rev-vdW-DF2 run on trigonal Hf2 Se3 Te1 (P-3m1) finished: volume of the conventional unit cell = 322.8 Å³, number of formula units Z = 2
r²SCAN run on PbFCl-type strontium fluoroiodide finished: volume of the conventional unit cell = 166.4 Å³, number of atoms in the cell = 6
r2SCAN+rVV10 run on triclinic K10 Pd2 S7 (P-1) finished: volume of the conventional unit cell = 528.8 Å³, number of formula units Z = 1
r2SCAN+rVV10 run on monoclinic S1 Se7 Ti3 Zr1 (Cm) finished: volume of the conventional unit cell (24 atoms) = 544.4 Å³, volume per atom = 22.68 Å³